With PBEsol+DMFT, we obtain for HfFeGe (P4/nmm) an electronic specific heat coefficient of 4.782 mJ/(mol K²).
Calculations on the (001) surface of Ta4Mo (I4/mmm) (8.2 Å film) with PBEsol+DMFT yield an electronic specific heat coefficient of 9.830 mJ/(mol K²).
With PBEsol+DMFT, we obtain for RuNi2Pt2Pd (P4/mmm, No. 123) (+2% biaxial strain in the (001) plane) an electronic specific heat coefficient of 35.436 mJ/(mol K²).
With PBEsol+DMFT, we obtain for Zr2VS4Te2 (Cm, No. 8) an electronic specific heat coefficient of 39.510 mJ/(mol K²).
With PBEsol+DMFT, we obtain for a V4C2PS(11-20) slab (P-6m2, No. 187) (4.6 Å film) an electronic specific heat coefficient of 16.384 mJ/(mol K²).
Calculations on the (10-10) surface of Y3NiGa3Sn2 (P-62m) (6.2 Å film) with PBEsol+DMFT yield an electronic specific heat coefficient of 11.889 mJ/(mol K²).
Calculations on SrCaNb2O6 (Pmn2_1, No. 31) (+2.25% uniaxial strain along [010]) with PBEsol+DMFT yield an electronic specific heat coefficient of 12.51 mJ/(mol K²).
With PBEsol+DMFT, we obtain for ErV2Ga4 (I4/mmm, No. 139) an electronic specific heat coefficient of 10.801 mJ/(mol K²).